At the DFT (r2SCAN) level, a W$_{3}$Cr gate on HfSiO$_{4}$ (remark: a learned potential made the glass) shows a work function of the separated electrode of 4.146 eV and an unrelaxed work of separation of 1.927 J m⁻². According to DFT (r2SCAN), crystalline Hf3Nb on amorphous ZrO2 with 4.5 O/nm² between them (remark: a learned potential made the glass) has a work function of the separated electrode of 3.885 eV and an unrelaxed work of separation of 3.566 J m⁻². According to DFT (r2SCAN), a crystalline Au gate on HfO$_{2}$, interfacial oxygen 7 nm⁻² (remark: a learned potential made the glass) has a work function of the separated electrode of 6.532 eV and an unrelaxed work of separation of 2.432 J m⁻². At the DFT (r2SCAN) level, a crystalline Mo$_{3}$TaC$_{4}$ gate on ZrO$_{2}$, interfacial oxygen 4.5 nm⁻² (remark: a learned potential made the glass) shows a work function of the separated electrode of 5.412 eV.